Within r²SCAN, Cs2SeF2Br4 (I4/mmm) is found to have a volume of the conventional unit cell (Z = 2) of 597.4 Å³. Within PBEsol, K2H2S (I4/mmm) is found to have a cell volume (10 atoms) of 196.1 Å³. LaPd2 (Fd-3m) was studied in HSE06, where its volume of the conventional unit cell (24 atoms) equals 482.2 Å³. Within LDA, gamma titanium aluminide is found to have a conventional cell volume of 30.41 Å³, a number of atoms in the cell of 2 and a volume per atom of 15.20 Å³.